Computed values

compound  space group  theory  remark  result
cubic Cu9Ga4  P-43m, cubic  r²SCAN  -  volume of the unit cell (52 atoms) 647.4 Å³
hexagonal Cu2LaMg  P63/mmc, hexagonal  r²SCAN  doubtful: it relaxed to a cell whose proportions differ from the given one's by over 8%  volume of the unit cell (Z = 2) 166.9 Å³
BaCaCo5Ge4  Cm  PET-OMat-S (machine-learned potential)  -  volume of the unit cell (Z = 2) 397.7 Å³
cubic Al2RuTi  F-43m, cubic  r²SCAN  -  volume of the unit cell (Z = 4) 229.0 Å³; volume per atom 14.32 Å³
rhombohedral CRhV2  R3m, rhombohedral  HISS  -  volume of the unit cell (hexagonal axes) 131.8 Å³; number of atoms in the cell 12
monoclinic K3O8P2Pu  P21/m, monoclinic  r²SCAN  -  volume of the unit cell (Z = 2) 401.8 Å³
hexagonal B3Re2  P63/mmc, hexagonal  r²SCAN  -  volume of the unit cell 96.80 Å³; number of atoms in the cell 10; volume per atom 9.680 Å³
tetragonal AcO4V  I41/amd, tetragonal  r2SCAN+U  -  volume of the unit cell (Z = 4) 392.4 Å³
CaZn2Sb2  P-3m1  SevenNet-l3i5 (machine-learned potential)  -  volume of the unit cell 131.1 Å³; number of atoms in the cell 5
InGaAsP  R3m  HSE06  -  volume of the unit cell (hexagonal axes) 291.7 Å³; number of atoms in the cell 12
trigonal S2SeTeZr2  P3m1, trigonal  rVV10  -  volume of the unit cell 154.3 Å³; number of formula units Z 1; volume per atom 25.72 Å³
tetragonal Hf3InTc2  P4/mmm, tetragonal  r²SCAN  -  volume of the unit cell 112.4 Å³; number of formula units Z 1